Q: What does r²SCAN+U give for pseudobrookite-type CoTi2O5?
A: The unit cell volume (Z = 4) is 367.4 Å³.

Q: What does MACE-MPA-0 (machine-learned potential) give for Sc4SiPS2 in I-4m2?
A: The unit-cell volume is 297.7 Å³ and the number of atoms in the cell is 16.

Q: What does r2SCAN give for cubic perovskite BaRuO3?
A: The volume of the unit cell is 65.02 Å³ and the number of atoms in the cell is 5.

Task: estimate the r²SCAN+rVV10 result for C4H10ClNO3 in P21.
Answer: volume of the unit cell 374.3 Å³, number of formula units Z 2 and volume per atom 9.850 Å³

Q: What does r2SCAN give for Ba5IrAg2 in C2/c?
A: The unit cell volume is 1324 Å³, the number of formula units Z is 4 and the volume per atom is 41.38 Å³.

Task: estimate the SevenNet-0 (machine-learned potential) result for InGaScAlS6 in R3.
Answer: volume of the unit cell (hexagonal axes, Z = 3) 600.5 Å³ and volume per atom 20.02 Å³

Q: What does PBE give for InAlSb2 in P3m1?
A: The unit cell volume (4 atoms) is 132.0 Å³.

Task: estimate the MACE-MPA-0 (machine-learned potential) result for ordered Ba0.5Sr0.5TiO3 in Cm.
Answer: volume of the unit cell (20 atoms) 257.9 Å³

Q: What does r2SCAN give for NpSi in Pnma?
A: The conventional cell volume (Z = 4) is 180.8 Å³.

Q: What does PBE give for ScHf3Al12 in P4mm?
A: The unit cell volume (Z = 1) is 276.4 Å³.

Task: estimate the PBEsol result for Co3Sn3Si in Cm.
Answer: unit cell volume (Z = 2) 227.5 Å³

Task: estimate the PBEsol result for TiFe4Zn in F-43m (remark: doubtful).
Answer: unit cell volume (24 atoms) 285.7 Å³